DFT results

formula  symmetry  system  method  remark  result
orthorhombic AuSb2P  Pmm2  -  r²SCAN  -  bare conduction-electron plasma energy E_p 6.81 eV; lowest principal unscreened plasma frequency 6.20 eV; position of the lowest plasmon resonance 15.50 eV; quasi-static Q_LSPR (−ε_1/ε_2) at 633 nm 0.53; solar absorptance α_s (opaque) 28 %; visible light transmittance of a 10 nm film 17 %
orthorhombic Ga2CdO4  Imma  -  GFN1-xTB (tight binding)  -  bulk modulus B 90 GPa
monoclinic Y2Si2S7  C2/m  -  DSH  -  calculated electronic band gap 2.99 eV
rhombohedral Al2MgS4  R-3m  vacant Mg site (Va_Mg)  r2SCAN+rVV10 with HSE06 band edges  further charges may be stable  FWHM at room temperature of the luminescence from electron capture by a centre of charge -1 0.43 eV
monoclinic Nb6Ta2Zr  C2/m  -  r²SCAN  -  magnitude of e²qQ/h at the Ta site 475 MHz; max. NQR freq. (Ta) 99.8 MHz
pucherite (VBiO4)  -  native O interstitial (O_i)  r2SCAN with HSE06 band edges  -  E(2+/1+) - E_VBM 1.12 eV; E_CBM - E(2+/1+) 2.61 eV; E(1+/0) - E_VBM 1.29 eV; E_CBM - E(1+/0) 2.44 eV; E(0/2-) - E_VBM 1.80 eV; E_CBM - E(0/2-) 1.93 eV
orthorhombic SnPb3S4  Amm2  biaxially strained by +0.8% in the (001) plane  rVV10  without LO-TO splitting  highest Γ-point phonon frequency 237 cm⁻¹
monoclinic K3LaAs2O8(10-1) surface  P21  O termination above KO2, from the bulk band edges  r²SCAN  -  valence band maximum below the vacuum level 6.12 eV
alumotantite (TaAlO4)  -  600 K  r²SCAN  -  median phonon MFP for thermal transport 15 nm; median v_g (heat carriers) 3.3 km s⁻¹; median phonon scattering time for heat-carrying modes 4.4 ps
YbHg3  P63/mmc  -  r²SCAN  -  ΔH_f -0.44 eV/atom
monoclinic Ga3InAs4  Pm  -  LDA  -  V/N 23.5 Å3/atom
Ni2GeO4  Fd-3m  at 8 GPa  PET-OMat-S (machine-learned potential)  without LO-TO splitting  highest Γ-point phonon frequency 749 cm⁻¹
KNaTl2O2  Cm  -  r²SCAN  -  K 3p electron count per atom (filled states) 5.9; mean energy of the filled potassium 3p states measured from the valence band edge -13.62 eV; Tl 6s electron count per atom (filled states) 1.5; mean energy of the filled thallium 6s states measured from the valence band edge -4.49 eV; Tl 6p electron count per atom (filled states) 1.0; mean energy of the filled thallium 6p states measured from the valence band edge -1.96 eV
tetragonal YLa4Se5  I4/mmm  Cl at the Se position (Cl_Se) (next to 6 La), sublattice concentration 1/25  MACE-MPA-0 (machine-learned potential)  -  substitutional energy 0.69 eV
monoclinic ScPSe4  P21  -  HSE06  -  calculated minimum direct energy gap 2.14 eV; mass density 3.77 g/cm³; decomposition energy (negative if stable) 7 meV/atom
MgGaAlTe4  I-4  -  r2SCAN+rVV10  without LO-TO splitting  highest Γ-point phonon frequency 317 cm⁻¹
Pt(001)/fluorite-structured CdF2(110) interface  -  -  r2SCAN+rVV10  -  interface spacing 2.38 Å
tetragonal Be4CsP3  P4/mmm  -  PBEsol  -  bulk modulus B 57 GPa
pyrochlore iridate Ir2Eu2O7  -  -  r²SCAN  -  imaginary part of the dielectric constant due to interband transitions at 0.5 eV 36; imaginary part of the dielectric constant due to interband transitions at 0.75 eV 20; imaginary part of the dielectric constant due to interband transitions at 1 eV 11; imaginary part of the dielectric constant due to interband transitions at 1.25 eV 3.4; imaginary part of the dielectric constant due to interband transitions at 1.5 eV 2.7; imaginary part of the dielectric constant due to interband transitions at 2 eV 0.08
rhombohedral BiAg3Se3  R3c  -  r2SCAN+rVV10 shifted to the HSE06 gap  -  refractive index perpendicular to the c axis at 589 nm 4.16; refractive index n_c at 589 nm 4.33
HfSnS3  Pnma  neutral Sn vacancy, Sn-rich  r2SCAN+rVV10  -  net magnetic moment change Δμ 0.0 Bohr magnetons
RaSr7Al12O24Se2  R3m  (01-12) surface  r²SCAN  may be polar  surface energy σ 1.22 J/m²
monoclinic SnHf2S4TeSe  Cm  shear strain of +3.38% between the [100] and [010] directions  HSE06+D3(BJ)  doubtful  calculated direct band gap 1.196 eV
tetragonal RhFe2Cr  I-4m2  -  r²SCAN  -  volume dependence of the magnetic moment, ∂ln m/∂ln V 0.87; bulk modulus 162 GPa
Ag2MnBr5  Cm  -  r2SCAN+U+rVV10  -  calculated electronic band gap 0.00 eV
triclinic MgLaN3  P-1  -  r²SCAN  -  magnitude of e²qQ/h at the Mg site 4.44 MHz; max. NQR freq. (Mg) 1.30 MHz
C16H12CoN6S2  C2/c  (201) surface, ending in H over S (out of C2HNS), H (out of C2HNS), C (out of CH), C2H, H (out of CHN), half a plane of H2N2, CN (out of CHN), C, H (out of CH), C, H, C2NS (out of C2HNS), Co, C2HN (out of C2HNS) and C  r2SCAN+rVV10  -  surface energy σ 0.23 J/m²
triclinic NSe2  P1  -  r2SCAN+rVV10 and r2SCAN  -  vibrational frequency with the highest IR intensity 122 cm⁻¹; IR intensity of the most intense mode 2.42 km/mol; infrared intensity sum 9.85 km/mol; highest polar longitudinal optical phonon frequency 2392 cm⁻¹
tetragonal PdMo4V5  P4/mmm  -  r²SCAN  -  worst-axis ρ_0λ 18.3 ×10⁻¹⁶ Ω m²; transport spin polarization P_t -12 %
tetragonal Ba2TiSi2O8(100) grown on hexagonal MoSe2(0001)  -  -  r2SCAN+rVV10  -  work of separation W_sep 0.277 J/m²; d_min (film–substrate) 3.00 Å; interfacial dipole -0.438 eV
SrCaLaBiO6  Pc  -  r²SCAN  -  band gap pressure coefficient 54.2 meV/GPa; calculated hydrostatic deformation potential of the gap (dE_g/dlnV) -6.45 eV; calculated a_V (lowest direct gap) -6.71 eV; bulk modulus 119 GPa
trigonal Y6BaSi3B6O24F2  P3m1  -  r²SCAN  -  √⟨u_c²⟩ of B at 298 K 0.065 Å; √⟨u_⊥c²⟩ of B at 298 K 0.066 Å; √⟨u_c²⟩ of O at 298 K 0.076 Å; √⟨u_⊥c²⟩ of O at 298 K 0.077 Å; √⟨u_c²⟩ of F at 298 K 0.084 Å; √⟨u_⊥c²⟩ of F at 298 K 0.093 Å